Computed values

r²SCAN run on Y4AgAl3 (P4/mmm) finished: states at the Fermi level per eV per atom of its element (Y 4d) = 0.74, states at the Fermi level per eV per atom of its element (Ag 4d) = 0.12, states at the Fermi level per eV per atom of its element (Al 3p) = 0.28
r²SCAN run on K3Na(SeO3)2 (P-3m1) finished: electron mass (in the ab plane) = 1.2 m_e, electron mass (along c) = 1.3 m_e
r²SCAN+rVV10 run on CdZnTe2 (P3m1), (10-12) surface plane, outermost layer a half layer of Te, subsurface Cd and, on the other side, outermost layer a half layer of Te, subsurface Zn finished: mean surface energy = 0.57 J/m², filled surface states above valence top = 0.37 eV, mean tensile surface stress averaged over directions = 0.1 N/m
HSE06 + SOC run on Sr2CaTeO6 (P21/c), electrons finished: highest power factor over relaxation time (300 K) = 2.8 ×10¹⁰ W/(m K² s), highest power factor over relaxation time (600 K) = 9.4 ×10¹⁰ W/(m K² s), highest power factor over relaxation time (900 K) = 19 ×10¹⁰ W/(m K² s)